Within DFT-r2SCAN, Ba2SrO2(O2) in No. 129 is found to have a volume of the unit cell (14 atoms) of 255.5 Å³.

filled skutterudite LaOs4Sb12 was studied in r²SCAN+rVV10, where its unit cell volume (Z = 2) equals 812.6 Å³.

In6AlP7 in I-4m2 was studied in DFT (LDA), where its cell volume equals 673.8 Å³, its number of formula units Z equals 2 and its volume per atom equals 24.06 Å³.

Within r²SCAN+rVV10, NaSrSb in F-43m is found to have a cell volume (Z = 4) of 439.1 Å³ and a volume per atom of 36.59 Å³.